DFT results

Formula & Space group & Case & Functional & Remark & Result & experiment \\
\hline
PrCoSi & P4/nmm & - & PBEsol+SOC & - & total magnetic moment per atom 0.61 μB per atom & - \\
CaAg4Sb2 & R-3m, no. 166 & (0001) face, outermost layer Ag, subsurface Ag and Sb & r2SCAN & - & mean in-plane tensile surface stress -0.7 N/m & - \\
V2CGe & P63/mmc & (11-20) surface, 7.4 Å film & HSEsol & doubtful: it includes the strain energy of another functional's geometry & specific surface energy 2.85 J m-2 & - \\
Sr2ZnAsP & Cmc2_1, no. 36 & at 600 K & r²SCAN+rVV10 & - & ω at 50% κ_ph accumulation (100 nm grains) 49 1/cm; ω at 90% κ_ph accumulation (100 nm grains) 139 1/cm & - \\
BaSi2O2N2 & Pbcn, no. 60 & (110) face, outermost layer SiN, subsurface O & r2SCAN & - & specific surface energy 1.33 J m-2 & - \\
Ba5Ca2 & C2/c, no. 15 & - & r2SCAN & - & cohesive energy E_c 2.04 eV atom⁻¹; mass per unit volume 3.07 g/cm3 & - \\
Li6Te2S & I4/mmm, no. 139 & - & r²SCAN shifted to the HSE06 gap & - & ordinary-ray index of refraction at a wavelength of 589 nm 2.20; refractive index along the c axis at 589 nm 2.23 & - \\
CoIr3 & Pmmn, no. 59 & - & r2SCAN & - & E_f 0.04 eV atom⁻¹ & - \\
Ba2Pd5As3 & Ibam, no. 72 & - & r2SCAN & - & Ba 5d PDOS at E_F (states/eV/Ba atom) 0.46; Pd 4d PDOS at E_F (states/eV/Pd atom) 0.48; As 4s PDOS at E_F (states/eV/As atom) 0.036; As 4p PDOS at E_F (states/eV/As atom) 0.76 & - \\
ZrAgB & R3m, no. 160 & - & r2SCAN & - & σ_abs/V for a small spherical nanoparticle in water at λ = 400–700 nm 21 μm²/μm³; σ_abs/V for a small spherical nanoparticle in water at λ = 700–1350 nm 3.6 μm²/μm³ & - \\
L10 CoNi & - & - & r2SCAN & - & modulus of rigidity 90.7 GPa; E 240 GPa; Poisson coefficient 0.32; mass per unit volume 9.19 g/cm3; bulk modulus 224 GPa; A^U 5.4 & CoNi (fcc, Fm-3m): shear modulus 69.6 GPa, Young's modulus 183.4 GPa (tensile test) \\
LiCaBrCl2 & P2_1/m, no. 11 & - & r²SCAN+rVV10 & - & E_f -2.33 eV atom⁻¹ & - \\
VOF3 & P2_1/c, no. 14 & - & r2SCAN & - & Fröhlich binding energy for holes 558 meV; Fröhlich binding energy for electrons 700 meV & - \\
KCaI2Br & P1, no. 1 & - & r2SCAN & - & average volume per atom 42.3 A^3/atom & - \\
NaBS2O8 & P2/c, no. 13 & electron carriers & HSE06+SOC & - & peak relaxation-time-normalized power factor at room temperature 3.2 ×10¹⁰ W/(m K² s); peak relaxation-time-normalized power factor at 600 K 8.8 ×10¹⁰ W/(m K² s); peak relaxation-time-normalized power factor at 900 K 16 ×10¹⁰ W/(m K² s) & - \\
amorphous aluminum magnesium yttrium oxide (Al0.7Mg0.24Y0.06O1.38) & - & - & r²SCAN+rVV10 & a learned potential made the glass & dens. 3.24 g/cm3 & - \\